DFT results

According to r²SCAN+rVV10, Cs₂SnBr₄Cl₂ (C2/m, #12) has an electron effective mass along b of 0.42 m0, an effective electron mass in the a direction of 0.54 m0 and an electron effective mass m_e* along the c direction of 3.0 m0. According to r2SCAN meta-GGA, KInAs₂O₇ (P1̄, #2) has an As–O nearest-neighbor distance of 1.66 Å, an In–O nearest-neighbor distance of 2.11 Å and a K–O nearest-neighbor distance of 2.69 Å. At the r2SCAN meta-GGA level, YMg₂Co₉ (R3̄m, #166) shows an yttrium site moment of -0.24 Bohr magnetons and a magnesium site moment of -0.11 Bohr magnetons. At the r²SCAN+U level, AgMnO₃ (Cmmm, #65) shows an EFG V_zz (Mn) of 2.47 ×10²¹ V/m², a manganese electric field gradient (EFG) asymmetry parameter of 0.77, a size of the Mn NMR quadrupolar coupling C_Q of 19.7 MHz and a highest ν_NQR(Mn) of 5.41 MHz. At the GAM level, Rh₃Ir (Pm3̄m, #221) (-3% uniaxial deformation along [001]) shows a calculated electronic band gap of 0.00 eV. At the r²SCAN+rVV10 with HSE06 band edges level, a F substitutional on Se in Mg₂HgCdSe₄ (I4̄2m, #121) shows a no-phonon line energy for hole trapping by the defect in charge state -1 of 1.00 eV, a lattice relaxation energy for hole capture by the -1 charge state of 0.55 eV, an average phonon energy for hole capture in charge state -1 of 15 meV, a classical barrier ΔE_b for non-radiative hole capture in the -1 charge state of 0.09 eV, an E_em (radiative h⁺ capture, initial charge -1) of 0.45 eV and a full width at half maximum of the emission band at 300 K for hole capture at charge -1 of 0.40 eV. According to r²SCAN+U shifted to the HSE06 gap, Na2FeGeF6 (P1) has a refractive index n (λ → ∞) of 1.60, an electronic contribution to the dielectric constant of 2.55, a n at 589 nm of 1.63, a long-wavelength birefringence of 0.007, a birefringence at 589 nm of 0.010 and an Abbe number of 28. According to HSE06 hybrid DFT, Fe₃As₂O₈ (P1̄, #2) (+2% biaxial strain in (001), no Poisson relaxation) has a calculated electronic band gap of 2.32 eV. At the r²SCAN+rVV10 shifted to the HSE06 gap level, Zn₅Te₄Se (P3m1, #156) shows a refractive index n (λ → ∞) of 2.67, an electronic contribution to the dielectric constant of 7.14, a n at 589 nm of 2.89, a long-wavelength birefringence of 0.036, a birefringence at 589 nm of 0.063 and an energy at which direct absorption first reaches 1 per micrometre of 1.93 eV. According to r2SCAN meta-GGA, AuGaOS (P2₁/c, #14) has an enthalpy of formation of -0.99 eV/atom. At the r²SCAN+rVV10 level, F-43m ZnSe(110) on P63/mmc InGaO3(11-20) shows a work of separation of 0.83 J/m2, a shortest interatomic distance across the interface of 1.93 Å and an interface dipole of 1.00 eV. At the PET-OMat-S (machine-learned potential) level, AuSnSb₂ (Cmmm, #65) shows a Hill shear modulus of 12.38 GPa, a Young's modulus (Voigt–Reuss–Hill average) of 34.50 GPa, a Poisson's ratio (Voigt–Reuss–Hill average) of 0.393, a longitudinal sound velocity v_l (polycrystalline) of 2.845 km/s, a S-wave velocity of the polycrystalline material of 1.193 km/s and a θ_D^el of 134.4 K. At the r2SCAN meta-GGA level, LaMnN3 (C2/m) shows a size of the Mn NMR quadrupolar coupling C_Q of 9.87 MHz and a highest ν_NQR(Mn) of 2.94 MHz. According to r2SCAN meta-GGA, Na₂BaHfF₈ (P2/m, #10) has an electron effective mass m* of 0.74 m0. At the r²SCAN+SOC level, hole transport in Sc₂W₃O₁₂ (Pbcn, #60) (remark: The holes are so heavy that they may hop rather than move in bands, which the calculation assumes) shows a Seebeck coefficient (1e+18 cm⁻³ doping, 900 K) of 841 μV K⁻¹, a Seebeck coefficient (1e+19 cm⁻³ doping, 900 K) of 642 μV K⁻¹, a Seebeck coefficient (1e+20 cm⁻³ doping, 900 K) of 444 μV K⁻¹ and a Seebeck coefficient (1e+21 cm⁻³ doping, 900 K) of 248 μV K⁻¹. According to PET-MAD-S 1.6 (machine-learned potential), AgSn₂ (I4/mcm, #140) has an average volume per atom of 23.4 Å3/atom.